Calculated properties

Crystal, Symmetry, Theory, Result
LaZnSnH, P4/nmm, r2SCAN, DOS at EF with SOC 0.08 per eV per atom
HfTi₂Sn, No. 63, r2SCAN, DOS at EF with SOC 0.37 per eV per atom
AuZr₂S₄, No. 227, r2SCAN, DOS at EF with SOC 0.48 per eV per atom
V₅WCr₆, No. 65, r2SCAN, DOS at EF with SOC 0.83 per eV per atom; cohesive energy with SOC 4.27 eV per atom
Hf8RhCu3, P4/mmm, r2SCAN, DOS at EF with SOC 0.46 per eV per atom; cohesive energy with SOC 5.70 eV per atom
LaPdHg, No. 189, r2SCAN, DOS at EF with SOC 0.68 per eV per atom
LaCu₂Sn₂, No. 139, r2SCAN, DOS at EF with SOC 0.30 per eV per atom
Ag3Bi3AlS8, R-3m, r2SCAN, DOS at EF with SOC 0.29 per eV per atom
CaIrPdSi₂, No. 119, r2SCAN, DOS at EF with SOC 0.51 per eV per atom
Nb₁₂MoSn₃, No. 47, r2SCAN, DOS at EF with SOC 0.83 per eV per atom
SrAlBi, No. 62, r2SCAN+rVV10, DOS at EF with SOC 0.16 per eV per atom
Ba₂CuAu₆Ge, No. 166, r2SCAN, DOS at EF with SOC 0.44 per eV per atom